Pt2PdB [Cmcm], (100) surface, 6.7 Å film by LDA (remark: doubtful: it includes the strain energy of another functional's geometry) -> surface energy γ 2.12 J/m2
Ca5Ga2Sn [I4/mcm] by r²SCAN -> d_NN(Ga–Ga) 2.50 Å, nearest-neighbour Ca–Ga distance 3.13 Å, nearest-neighbour Ca–Sn distance 3.39 Å
Na2FeIrO6 [Cm] by r2SCAN+U -> heat of formation -1.33 eV/atom
Ti-Ta-Co compound TiTa4Co5 [P4/mmm] by optB88-vdW (remark: doubtful: it includes the strain energy of another functional's geometry) -> heat of formation -0.20 eV/atom
monoclinic AgO by r²SCAN -> rigidity modulus 19.9 GPa, Young modulus 55.0 GPa, Poisson's ratio 0.38, mass per unit volume 7.60 g cm⁻³, bulk modulus 73.3 GPa, universal anisotropy index (5G_V/G_R + K_V/K_R − 6) 2.9 [expt.: density = 7.44 g/cm³ (293 K)]
TaRu [P4/mmm] by r²SCAN -> magnetic moment 0.00 Bohr magnetons per atom
Ru-Pd-Zn-Al compound RuPdZnAl [F-43m] by r²SCAN -> nearest-neighbour Pd–Al distance 2.60 Å, nearest-neighbour Pd–Zn distance 2.60 Å, nearest-neighbour Ru–Zn distance 2.60 Å
MnFe3Ga [P21/m] by r²SCAN -> C44 35.4 GPa, C55 72.4 GPa, C66 88.2 GPa, C15 -58.8 GPa, C25 33.7 GPa, C35 21.0 GPa
Al2O3 (aluminum oxide) [C2/c], (010)-oriented surface, 8.6 Å film by r²SCAN -> surface energy γ 1.81 J/m2 [expt.: Al2O3 (phase not stated): mean surface energy = 0.9 J/m²]
Ca2MgN2 [C2/m], -1% biaxial strain in the (001) plane by GGA-PBEsol (remark: without LO-TO splitting) -> highest phonon wavenumber at q = 0 (without LO–TO splitting) 558 cm-1
HfPtSe2Te2 [Cm], free-standing 2D crystal, 3 layers by HSE06+D3(BJ) -> theoretical energy band gap 0.34 eV
Cs2S [P63/mmc], (11-20) surface, atoms: as cut by r2SCAN+rVV10 -> surface semilocal IP 3.89 eV, surface electron affinity (semilocal DFT) 1.53 eV